Computed values

crystal & space group & method & result \\
\hline
ScC (scandium monocarbide) & Pnma & r2SCAN meta-GGA & imaginary dielectric function ε2 (interband only) at 3 eV 5.5; imaginary dielectric function ε2 (interband only) at 5 eV 8.1 \\
Ir3Te2Se6 & R-3 & r2SCAN meta-GGA & imaginary dielectric function ε2 (interband only) at 0.5 eV 6.8; imaginary dielectric function ε2 (interband only) at 0.75 eV 7.4; imaginary dielectric function ε2 (interband only) at 1 eV 3.7; imaginary dielectric function ε2 (interband only) at 1.25 eV 4.3; imaginary dielectric function ε2 (interband only) at 1.5 eV 8.4; imaginary dielectric function ε2 (interband only) at 2 eV 12 \\
V6Mo5Al & Immm & r2SCAN meta-GGA & imaginary dielectric function ε2 (interband only) at 3 eV 24; imaginary dielectric function ε2 (interband only) at 5 eV 14 \\
CaLaSi4 & I-4m2 & r2SCAN meta-GGA & imaginary dielectric function ε2 (interband only) at 0.5 eV 36; imaginary dielectric function ε2 (interband only) at 0.75 eV 30; imaginary dielectric function ε2 (interband only) at 1 eV 32; imaginary dielectric function ε2 (interband only) at 1.25 eV 25; imaginary dielectric function ε2 (interband only) at 1.5 eV 26; imaginary dielectric function ε2 (interband only) at 2 eV 18 \\
Sr2Ag3Au2 & C2/m & r2SCAN meta-GGA & imaginary dielectric function ε2 (interband only) at 0.5 eV 41; imaginary dielectric function ε2 (interband only) at 0.75 eV 36; imaginary dielectric function ε2 (interband only) at 1 eV 26; imaginary dielectric function ε2 (interband only) at 1.25 eV 22; imaginary dielectric function ε2 (interband only) at 1.5 eV 19; imaginary dielectric function ε2 (interband only) at 2 eV 12 \\
Ca2PtSn3 & Fmmm & r2SCAN meta-GGA & imaginary dielectric function ε2 (interband only) at 3 eV 13; imaginary dielectric function ε2 (interband only) at 5 eV 6.2 \\
ordered YNi2Ge0.5Si1.5 & P-4m2 & r2SCAN meta-GGA & imaginary dielectric function ε2 (interband only) at 3 eV 9.6; imaginary dielectric function ε2 (interband only) at 5 eV 9.5 \\
HfRh4Zn3 & P4/mmm & r2SCAN meta-GGA & imaginary dielectric function ε2 (interband only) at 0.5 eV 30; imaginary dielectric function ε2 (interband only) at 0.75 eV 29; imaginary dielectric function ε2 (interband only) at 1 eV 26; imaginary dielectric function ε2 (interband only) at 1.25 eV 20; imaginary dielectric function ε2 (interband only) at 1.5 eV 21; imaginary dielectric function ε2 (interband only) at 2 eV 20 \\
Sr3Pt4Zn4 & Immm & r2SCAN meta-GGA & imaginary dielectric function ε2 (interband only) at 0.5 eV 60; imaginary dielectric function ε2 (interband only) at 0.75 eV 34; imaginary dielectric function ε2 (interband only) at 1 eV 25; imaginary dielectric function ε2 (interband only) at 1.25 eV 20; imaginary dielectric function ε2 (interband only) at 1.5 eV 17; imaginary dielectric function ε2 (interband only) at 2 eV 16 \\
ordered Sr0.25Ca0.75Ag & P4/mmm & r2SCAN meta-GGA & imaginary dielectric function ε2 (interband only) at 0.5 eV 11; imaginary dielectric function ε2 (interband only) at 0.75 eV 3.8; imaginary dielectric function ε2 (interband only) at 1 eV 3.3; imaginary dielectric function ε2 (interband only) at 1.25 eV 4.3; imaginary dielectric function ε2 (interband only) at 1.5 eV 6.1; imaginary dielectric function ε2 (interband only) at 2 eV 10 \\
SrPt5Sb2 & Immm & r2SCAN meta-GGA & imaginary dielectric function ε2 (interband only) at 0.5 eV 70; imaginary dielectric function ε2 (interband only) at 0.75 eV 46; imaginary dielectric function ε2 (interband only) at 1 eV 33; imaginary dielectric function ε2 (interband only) at 1.25 eV 28; imaginary dielectric function ε2 (interband only) at 1.5 eV 22; imaginary dielectric function ε2 (interband only) at 2 eV 16 \\
Zr4BiAs2P & P-6m2 & r2SCAN meta-GGA & imaginary dielectric function ε2 (interband only) at 0.5 eV 56; imaginary dielectric function ε2 (interband only) at 0.75 eV 46; imaginary dielectric function ε2 (interband only) at 1 eV 38; imaginary dielectric function ε2 (interband only) at 1.25 eV 31; imaginary dielectric function ε2 (interband only) at 1.5 eV 26; imaginary dielectric function ε2 (interband only) at 2 eV 18 \\